{"formula": "Sr₃Os₂Tc₂O₁₂", "sg": "Pm, monoclinic", "xc": "r²SCAN", "unit-cell volume [Å³]": 238.3, "number of atoms in the cell": 19}
{"formula": "Ni₃Cu₃Sn₂", "sg": "P-6m2, hexagonal", "xc": "PET-OMAD-S (machine-learned potential)", "unit-cell volume [Å³]": 104.2, "number of atoms in the cell": 8}
{"formula": "HfZrMo₄", "sg": "F-43m, cubic", "xc": "r²SCAN", "unit-cell volume [Å³]": 434.6, "number of formula units Z": 4, "volume per atom [Å³]": 18.11}
{"formula": "Hf₂TiO₆", "sg": "P4₂/mnm, tetragonal", "xc": "PBEsol", "unit-cell volume (18 atoms) [Å³]": 211.2}
{"formula": "CaCdYZn", "sg": "P4mm", "xc": "SOGGA", "unit-cell volume [Å³]": 96.42, "number of formula units Z": 1}
{"formula": "Cs₂TlInF₆", "sg": "Fm-3m, cubic", "xc": "LDA", "unit-cell volume [Å³]": 780.0, "number of formula units Z": 4}
{"formula": "RbUOsO₆", "sg": "Imma, orthorhombic", "xc": "r²SCAN", "unit-cell volume [Å³]": 601.2, "number of formula units Z": 4, "volume per atom [Å³]": 16.70}
{"formula": "Rb₃K₃Au₂O₂", "sg": "P-4m2, tetragonal", "xc": "SevenNet-0 (machine-learned potential)", "unit-cell volume [Å³]": 329.0, "number of atoms in the cell": 10}
{"formula": "chalcopyrite zinc tin antimonide", "xc": "PBEsol", "unit-cell volume [Å³]": 497.2, "number of atoms in the cell": 16}
{"formula": "high quartz (silicon(IV) oxide)", "xc": "PET-OMat-S (machine-learned potential)", "unit-cell volume [Å³]": 126.2, "number of atoms in the cell": 9}
{"formula": "WMoS2Se2", "sg": "Pmc21", "xc": "r2SCAN+rVV10", "unit-cell volume [Å³]": 234.4, "number of formula units Z": 2}
{"formula": "LaSc4Si4", "sg": "P212121", "xc": "r²SCAN", "unit-cell volume (Z = 4) [Å³]": 746.3}
{"formula": "Hg3CdS2Se2", "sg": "Cmm2", "xc": "HSE06", "unit-cell volume [Å³]": 441.8, "number of atoms in the cell": 16, "volume per atom [Å³]": 27.61}
{"formula": "copper divanadate", "sg": "Fdd2, orthorhombic", "xc": "r²SCAN", "unit-cell volume (Z = 8) [Å³]": 1124}
{"formula": "FeAgO₄", "sg": "I-4, tetragonal", "xc": "r²SCAN", "unit-cell volume [Å³]": 168.2, "number of formula units Z": 2}
{"formula": "LiEuHfWO₆", "sg": "F-43m, cubic", "xc": "PBEsol", "unit-cell volume (40 atoms) [Å³]": 506.0, "volume per atom [Å³]": 12.65}